With PBE0@PBE, we obtain for N replacing O (N_{O}) (next to 2 Zr) in Ba2ZrSnO6 (P4/mmm, no. 123) (1 of 24 replaced) a calculated gap between filled and empty levels of 2.667 eV, a net spin moment of the cell of 1 μB and a largest spin moment on one atom of 0.248 μB.
With DFT (PBE), we obtain for P replacing O (P_{O}) (next to 2 Zr) in ordered Zr0.5Ti0.5O2 (Pmc2_1, no. 26) (with 6.25% phosphorus) a calculated gap between filled and empty levels of 0.755 eV.
With DFT (PBEsol), we obtain for a neutral Ge vacancy (next to 3 Ge and 1 Si) in Ge2Si3 (C2/m) (30-atom cell) a calculated gap between filled and empty levels of 0.000 eV.
Calculations on Al replacing Sn (Al_{Sn}) in HfSnS2Se2 (C2, no. 5) (1 of 5 replaced) with HSE06@PBE yield a calculated gap between filled and empty levels of 1.301 eV, a net spin moment of the cell of 1 μB and a largest spin moment on one atom of 0.189 μB.
Calculations on P replacing Si (P_{Si}) (next to 2 Si and 2 Sn) in ordered Sn0.25Si0.75 (P2/m, no. 10) (with 16.7% phosphorus) with DFT (PBEsol) yield a calculated gap between filled and empty levels of 0.000 eV.
With AM05, we obtain for Zn replacing Ga (Zn_{Ga}) (site 2 of 4) in Ga2AlSb3 (P1, no. 1) (1 of 8 replaced) a calculated gap between filled and empty levels of 0.000 eV.
With RPBE+U, we obtain for Ni substituting for Li (site 3 of 3) in Li7TaO6 (R3) (7.14% Ni) a calculated gap between filled and empty levels of 0.000 eV.
With DFT-LDA, we obtain for L12 Pd3Sn (Pm-3m, no. 221) a calculated gap between filled and empty levels of 0.000 eV.
Calculations on Bi replacing Mo (Bi_{Mo}) (next to 6 Se) in ordered W0.5Mo0.5Se1.5Te0.5 (P3m1, no. 156) (1 of 6 replaced) with r2SCAN+rVV10 yield a calculated gap between filled and empty levels of 0.000 eV.
Calculations on Bi substituting for Mo (next to 2 Se and 4 Te) in MoSeTe (Pmma) (1 in 8) with PBE0 (remark: doubtful: the step to a band edge, which was taken from another method's bands, may not hold here) yield a calculated gap between filled and empty levels of 0.000 eV.
Calculations on Se substituting for As in a sheet of As (under +2% of biaxial strain in its plane, 1 in 32) with HSE06+D3(BJ) yield a calculated gap between filled and empty levels of 0.148 eV and a largest spin moment on one atom of 0.172 μB.
With DFT (PBEsol), we obtain for a neutral Mo-on-Se antisite (next to 3 W) in WMoSe4 (P-6m2) (24-atom cell) a calculated gap between filled and empty levels of 0.000 eV.